Computed values

When monoclinic NbHf₃O₈ in P2/m, monoclinic is calculated with PBE, the cell volume (Z = 1) is 150.6 Å³. We ran r2SCAN+rVV10 on NbW2TiSe8 in Pmm2 and found that its unit-cell volume (Z = 1) is 257.8 Å³. When layered perovskite K₂MgF₄ is calculated with optB88-vdW, the volume of the conventional unit cell (Z = 2) is 208.8 Å³. When triclinic C₁₂H₁₃BNF in P1, triclinic is calculated with r2SCAN+D4, the volume of the conventional unit cell (28 atoms) is 266.0 Å³. When cubic Ca₃HgN in Pm-3m, cubic is calculated with r2SCAN, the conventional cell volume (5 atoms) is 116.2 Å³. We ran MACE-MPA-0 (machine-learned potential) on AuAgO2 in Pmna (remark: doubtful: it relaxed to a cell whose proportions differ from the given one's by over 8%) and found that its volume of the unit cell (8 atoms) is 123.7 Å³ and its volume per atom is 15.47 Å³. We ran PBEsol on hexagonal HgScAu₂Si₂ in P-6m2, hexagonal and found that its cell volume V is 107.2 Å³ and its number of atoms in the cell is 6. We ran r2SCAN on LaC6N9 in Cmcm and found that its unit cell volume (64 atoms) is 967.7 Å³ and its volume per atom is 15.12 Å³.